Calculated properties

| Crystal | Space group | Method | Result |
|---|---|---|---|
| orthorhombic La2PdCu | Amm2, no. 38 | DFT-r2SCAN | shear modulus 11.8 GPa; Young's modulus 33.1 GPa; Poisson ratio 0.41; density 7.29 g/cm³; hydrostatic bulk modulus 58.0 GPa; universal anisotropy index 0.65 |
| monoclinic Mo4As3 | C2/m, no. 12 | DFT-r2SCAN | shear modulus 103 GPa; Young's modulus 262 GPa |
| Hg2Ru2O7 | Fd-3m | DFT-r2SCAN | shear modulus 82.8 GPa; Young's modulus 216 GPa; Poisson ratio 0.30; density 8.89 g/cm³; hydrostatic bulk modulus 182 GPa; universal anisotropy index 0.10 |
| trigonal VFe2Ni9 | P-3m1, no. 164 | DFT-r2SCAN | shear modulus 108 GPa; Young's modulus 279 GPa |
| cubic VIrSn | F-43m, no. 216 | DFT-r2SCAN | shear modulus 57.3 GPa; Young's modulus 155 GPa; Poisson ratio 0.36; density 10.9 g/cm³; hydrostatic bulk modulus 180 GPa; universal anisotropy index 0.00 |
| tetragonal Sc4HfCo5 | P4/mmm, no. 123 | DFT-r2SCAN | shear modulus 70 GPa; Young's modulus 173 GPa |
| orthorhombic Co3VSe2S2 | Cmm2, no. 35 | DFT-r2SCAN | shear modulus 23.9 GPa; Young's modulus 60.1 GPa; Poisson ratio 0.26; density 4.77 g/cm³; hydrostatic bulk modulus 40.3 GPa; universal anisotropy index 0.63 |
| MgAu4Al | C2/m | DFT-r2SCAN | shear modulus 31.0 GPa; Young's modulus 85.9 GPa; Poisson ratio 0.39; density 13.7 g/cm³; hydrostatic bulk modulus 124 GPa; universal anisotropy index 2.9 |
| rhombohedral BaNiMo2O8 | R-3, no. 148 | r²SCAN+U | shear modulus 27.9 GPa; Young's modulus 70.6 GPa; Poisson ratio 0.26; density 5.03 g/cm³; hydrostatic bulk modulus 46.8 GPa; universal anisotropy index 1.8 |
| Ta4NbGeB2 | I4/mcm | DFT-r2SCAN | shear modulus 165 GPa; Young's modulus 405 GPa; Poisson ratio 0.22; density 13.3 g/cm³; hydrostatic bulk modulus 245 GPa; universal anisotropy index 0.04 |
| orthorhombic ZrIr | Cmcm, no. 63 | DFT-r2SCAN | shear modulus 70 GPa; Young's modulus 188 GPa |
| GeNb2S4 | Pmma | r²SCAN+rVV10 | shear modulus 58 GPa; Young's modulus 142 GPa |
| CaY4Zn5 | P4/mmm | DFT-r2SCAN | shear modulus 36.0 GPa; Young's modulus 89.5 GPa; Poisson ratio 0.24; density 5.22 g/cm³; hydrostatic bulk modulus 58.0 GPa; universal anisotropy index 0.44 |
| cubic RhAsSe | P213, no. 198 | r²SCAN+rVV10 | shear modulus 94 GPa; Young's modulus 234 GPa |
| tetragonal BaIrAgGa2 | P4/mmm, no. 123 | DFT-r2SCAN | shear modulus 29.0 GPa; Young's modulus 77.6 GPa; Poisson ratio 0.34; density 7.88 g/cm³; hydrostatic bulk modulus 78.6 GPa; universal anisotropy index 14 |
| trigonal ordered Ta0.75Nb0.25V2 | P3m1, no. 156 | DFT-r2SCAN | shear modulus 54.6 GPa; Young's modulus 151 GPa; Poisson ratio 0.38; density 9.66 g/cm³; hydrostatic bulk modulus 207 GPa; universal anisotropy index 0.09 |
| rhombohedral Mg2Pt3Ga2 | R-3m, no. 166 | DFT-r2SCAN | shear modulus 63.1 GPa; Young's modulus 164 GPa; Poisson ratio 0.30; density 11.2 g/cm³; hydrostatic bulk modulus 131 GPa; universal anisotropy index 0.21 |
| Sc2GeS | R-3m | DFT-r2SCAN | shear modulus 51.5 GPa; Young's modulus 129 GPa; Poisson ratio 0.25; density 4.15 g/cm³; hydrostatic bulk modulus 85.4 GPa; universal anisotropy index 0.65 |
| orthorhombic Al5Sb3Te3 | Pmm2, no. 25 | r²SCAN+rVV10 | shear modulus 23 GPa; Young's modulus 59 GPa |
| Zr3TiIn | Cmcm | DFT-r2SCAN | shear modulus 41.4 GPa; Young's modulus 109 GPa; Poisson ratio 0.32; density 6.69 g/cm³; hydrostatic bulk modulus 99.3 GPa; universal anisotropy index 1.4 |
| monoclinic MnTiS4 | P2/m, no. 10 | r²SCAN+rVV10 | shear modulus 21.1 GPa; Young's modulus 53.3 GPa; Poisson ratio 0.27; density 3.33 g/cm³; hydrostatic bulk modulus 30.3 GPa; universal anisotropy index 9.5 |
| orthorhombic YAgHfS4 | Imma, no. 74 | DFT-r2SCAN | shear modulus 25.5 GPa; Young's modulus 68.0 GPa; Poisson ratio 0.33; density 5.10 g/cm³; hydrostatic bulk modulus 67.6 GPa; universal anisotropy index 0.59 |
| monoclinic Sr3Mg2As4 | C2/m, no. 12 | r²SCAN+rVV10 | shear modulus 31.4 GPa; Young's modulus 77.5 GPa; Poisson ratio 0.23; density 4.30 g/cm³; hydrostatic bulk modulus 48.5 GPa; universal anisotropy index 0.31 |
| orthorhombic Y2GaAs | Cmcm, no. 63 | DFT-r2SCAN | shear modulus 49 GPa; Young's modulus 121 GPa |